Calculated properties

K2ZrGeS5 in Cmc21
functional: r2SCAN with spin–orbit coupling
valence-band spin splitting: 0.00 meV
spin-splitting energy ΔE (CB): 0.00 meV